r2SCAN+D3(BJ) run on triclinic C4H5IN2O (P-1), pressure: 8 GPa finished: longest distance from I to its first shell of neighbours = 2.021 Å, change in volume = -24.26 %